Computed values

Ga2Se4Zn [#111], Zn-on-Ga antisite (Zn_Ga) | r2SCAN with HSE06 band edges (remark: further charges may be stable) | transition level above valence band (0/-1) 0.53 eV | transition level below conduction band (0/-1) 1.64 eV
CdCu2S2Se2Si [#5], Cd vacancy (V_Cd) | r2SCAN with HSE06 band edges (remark: further charges may be stable) | transition level above valence band (-1/-2) 0.38 eV | transition level below conduction band (-1/-2) 1.49 eV
ILaO9V2 [#57], H interstitial (H_i) | r2SCAN with HSE06 band edges (remark: further charges may be stable) | transition level above valence band (+1/0) 2.50 eV | transition level below conduction band (+1/0) 1.46 eV
ilmenite-type O3SnZn [#148], O vacancy (V_O) | DD-RSH-CAM (remark: further charges may be stable) | transition level above valence band (+2/+1) 3.58 eV | transition level below conduction band (+2/+1) 1.06 eV | transition level above valence band (+1/0) 3.58 eV | transition level below conduction band (+1/0) 1.05 eV